Simulation summary

Q: What does DFT-PBEsol give for MnFeCoNi5 (space group Pmm2)?
A: The cell volume (Z = 1) is 85.53 Å³ and the volume per atom is 10.69 Å³.

Q: What does r2SCAN+rVV10 give for TiZrGe2O8 (space group I-4m2)?
A: The unit-cell volume (24 atoms) is 269.2 Å³.

Q: What does DFT-HSE06 give for Zr4PdAg (space group I422)?
A: The volume of the unit cell (Z = 2) is 247.6 Å³.

Task: estimate the DFT-PBEsol result for K2NbRuO6 (space group Fm-3m).
Answer: unit cell volume 480.6 Å³, number of formula units Z 4 and volume per atom 12.02 Å³

Task: estimate the SevenNet-l3i5 (machine-learned potential) result for BaCa5Ga2O2 (space group I4/mmm).
Answer: volume of the unit cell 475.9 Å³ and number of formula units Z 2

Q: What does PET-OMat-S (machine-learned potential) give for UNi2Si2 (space group P4/nmm)?
A: The unit cell volume (10 atoms) is 146.9 Å³.

Q: What does DFT-PBEsol give for CaNi2Si2 (space group I4/mmm)?
A: The unit-cell volume (Z = 2) is 148.8 Å³.

Q: What does DFT-r2SCAN give for Li2Zr4O3 (space group R-3m)?
A: The cell volume (hexagonal axes) is 363.7 Å³ and the number of atoms in the cell is 27.

Q: What does DFT-r2SCAN give for Ta2Tc5Ge2 (space group I4/mmm)?
A: The volume of the unit cell is 267.5 Å³ and the number of formula units Z is 2.

Task: estimate the DFT-PBEsol result for TiRu3RhAl3 (space group P4mm).
Answer: volume of the conventional unit cell 107.7 Å³ and number of formula units Z 1

Task: estimate the rev-vdW-DF2 result for BiCdO2I (space group P4mm).
Answer: volume of the conventional unit cell (Z = 1) 115.8 Å³ and volume per atom 23.16 Å³

Q: What does DFT-HSE06 give for Al4GeO8 (space group P2_1/c)?
A: The volume of the conventional unit cell (Z = 2) is 224.1 Å³.

Task: estimate the DFT-r2SCAN result for Zr6IrZn3 (space group P21/m).
Answer: unit cell volume (Z = 2) 383.2 Å³

Task: estimate the r2SCAN+U+rVV10 result for Be2MnI6 (space group C2/m).
Answer: volume of the conventional unit cell (Z = 2) 576.0 Å³

Q: What does r2SCAN+U+rVV10 give for VO (space group Pmmn)?
A: The conventional cell volume (4 atoms) is 39.64 Å³ and the volume per atom is 9.910 Å³.

Q: What does r2SCAN+rVV10 give for CsAuI2Cl2 (space group P21/c)?
A: The volume of the unit cell is 487.9 Å³ and the number of formula units Z is 2.

Task: estimate the PET-MAD-S 1.6 (machine-learned potential) result for NbAsS (space group Immm).
Answer: unit cell volume (12 atoms) 211.8 Å³

Task: estimate the optB88-vdW result for Ga4AlN5 (space group R3m).
Answer: unit cell volume (hexagonal axes) 349.0 Å³, number of atoms in the cell 30 and volume per atom 11.63 Å³

Task: estimate the AM05 result for NiCuIn (space group Amm2).
Answer: unit-cell volume (Z = 4) 190.1 Å³

Task: estimate the DFT (LDA) result for TiSn4S5Se5 (space group Cm).
Answer: unit-cell volume (Z = 2) 676.0 Å³

Q: What does DFT-r2SCAN give for Zr4Al (space group I4/m)?
A: The cell volume V (10 atoms) is 216.8 Å³.

Q: What does r2SCAN+rVV10 give for Rb3Mo2Br9 (space group R3m)?
A: The cell volume V (hexagonal axes) is 1298 Å³ and the number of formula units Z is 3.

Q: What does r2SCAN+D3(BJ)-ATM give for antiferroelectric KCN?
A: The unit-cell volume is 132.7 Å³ and the number of formula units Z is 2.

Q: What does MACE-MPA-0 (machine-learned potential) give for MgSnSTe (space group P4/mmm)?
A: The unit cell volume is 104.1 Å³ and the number of formula units Z is 1.